First-principles data

DFT-HSE06 predicts that the (101) surface plane of ZnK3H5 (space group I4/mcm, No. 140) (outermost layer a half-occupied layer of H, subsurface H and K, from the bulk band edges) has a VBM depth below vacuum of 5.38 eV.

DFT-HSE06 gives Co2Si3 (space group P-4c2, No. 116) an electronic density of states near the Fermi level (within about 0.4 eV) of 0.365 states/eV per atom.